Crystal  Space group  System  Theory  Remark  Result
orthorhombic Cs2Cu2ZrS4  C222, orthorhombic  -  r2SCAN+rVV10  -  Cu–S nearest-neighbor distance 2.39 angstrom; Zr–S nearest-neighbor distance 2.40 angstrom; Cs–S nearest-neighbor distance 3.55 angstrom
trigonal Sr2LaRu3O9  P-3m1, trigonal  -  vdW-DF-C09  -  total magnetic moment per atom 0.27 Bohr magnetons per atom
monoclinic Na2MnCr2Se6  C2/m, monoclinic  at a temperature of 600 K  DFT-r2SCAN  -  median group velocity of heat-carrying phonons along the direction of lowest thermal conductivity 0.86 km/s; median relaxation time τ of the heat carriers in the most thermally resistive direction 2.7 ps
TmAgSe2  P212121  -  r2SCAN shifted to the HSE06 gap  4f levels left out  calculated E_onset − Eg 0.67 eV; photon energy hν at the 10 per micron onset of direct absorption 3.06 eV; direct contribution to the absorption coefficient at 589 nm 0.043 per μm; maximum theoretical PV efficiency for a 0.5-micrometer-thick absorber (direct absorption only) 9.0 %
hexagonal CaPt2In  P6_3/mmc, hexagonal  -  DFT-r2SCAN  -  calculated band gap 0.00 eV
benitoite-type TlGe3TaO9  -  -  DFT-r2SCAN  signs depend on the cell's orientation  linear EO (Pockels) coefficient r22 -5.30 pm/V
orthorhombic FrAgPuS3  Cmcm, orthorhombic  -  r2SCAN+rVV10  -  calculated band gap 0.31 eV
rhombohedral Hf4Ru5Si  R-3m, rhombohedral  -  DFT-r2SCAN  -  volume 16.0 Å^3/atom
orthorhombic HfMn2SiC  Cmcm, orthorhombic  -  DFT-r2SCAN  -  formation energy -0.44 eV atom⁻¹
Sc2Co3Ir  R-3m  -  PBEsol+DMFT  -  maximum long-time d-shell magnetic moment in the paramagnetic phase 0.306 Bohr magnetons; maximum equal-time d-shell moment 1.485 Bohr magnetons; quasiparticle mass renormalisation 1.452
RbKSnSe3  P-1  -  r2SCAN+rVV10  -  formation energy -1.06 eV atom⁻¹
Ag2Zr(SeO3)2F2  Cmce  S on F's site, site 8f at 0 0.09 0.12  r2SCAN with HSE06 band edges  further charges may be stable  emission FWHM at room temperature for electron capture in charge state 0 0.49 eV
stillwellite-type lanthanum borogermanate  P3_1, trigonal  Be-for-B substitution (Be_B), under the most favorable growth conditions for the defect  r2SCAN with HSE06 band edges  -  formation energy E_f of the defect with charge +1 for a Fermi level at the top of the valence band 0.63 eV; formation energy E_f of the defect with charge 0 for a Fermi level at the top of the valence band 1.11 eV; formation energy E_f of the defect with charge -1 for a Fermi level at the top of the valence band 2.72 eV
Li2SeO4·H2O  P21  -  DFT-r2SCAN  -  √⟨u²⟩ per Cartesian component for Li at 298 K 0.131 angstrom; √⟨u²⟩ per Cartesian component for H at 298 K 0.232 angstrom; √⟨u²⟩ per Cartesian component for Se at 298 K 0.103 angstrom; √⟨u²⟩ per Cartesian component for O at 298 K 0.142 angstrom
monoclinic TiNb4C4  C2/m, monoclinic  spin-orbit: if heavy  phonons alone in r2SCAN, at 300 K  -  intrinsic (phonon-limited) resistivity ρe-ph at room temperature (r²SCAN plus SOC correction, if any) 21.77 μΩ-cm; electron MFP at room temperature (r²SCAN, incl. SOC correction if any) 8.8 nm
La3Rh3Sn  Cmcm  119Sn Mössbauer spectrum  DFT-r2SCAN  -  isomeric shift of Sn referred to CaSnO3 or SnO2 1.75 mm/s; Sn quadrupole splitting -0.44 mm/s; Sn-site Vzz 5.32 ×10²¹ V/m²; electric field gradient asymmetry η at the tin nucleus 0.01
film of AlB2(10-12) [P6/mmm] on AgGaTe2(110) [I-42d]  -  -  r2SCAN+rVV10 with HSE06 band edges  this method failed a lab check: a barrier's change between two metals on one substrate  electron Schottky barrier 0.497 eV; hole Schottky barrier 0.562 eV
tetragonal Rb2CdF2Cl2  I4/mmm, tetragonal  -  DFT-r2SCAN  -  orientationally averaged effective hole mass (harmonic average) 4.051 m₀
double perovskite La2FeIrO6  -  -  r2SCAN+U  -  total magnetic moment per atom 0.00 Bohr magnetons per atom
monoclinic Pd5Al6  C2/m, monoclinic  Zn-for-Al substitution (Zn_Al) (12-fold site), 1 out of 30  PET-OMat-S (machine-learned potential)  -  substitution energy E_sub 0.47 eV
orthorhombic ordered In0.25Al0.75P0.75As0.25  Pmm2, orthorhombic  neutral P monovacancy (V_P) (site 3 of 3), 64-atom host supercell  DFT-PBEsol  -  M_tot per cell 1 Bohr magnetons; max. atomic spin moment ms 0.056 Bohr magnetons
cubic ZnSc5S8  F-43m, cubic  -  DFT-r2SCAN  -  shear modulus μ 27.0 GPa; E 72.8 GPa; Poisson ratio 0.35; calculated density 3.04 g/cm^3; K 80.7 GPa; universal anisotropic index 0.54
cubic BaSrMgSn  F-43m, cubic  -  DFT-r2SCAN  -  ωp 1.99 eV; root-mean-square Fermi velocity 5.28 ×10⁵ m/s; ρ·λ 72.4 ×10⁻¹⁶ Ω m²
BaTbMn2O6  P21/c  -  DFT-HSE06  4f moments left out  maximum absolute local magnetic moment on Mn (atomic-sphere integration) 3.12 Bohr magnetons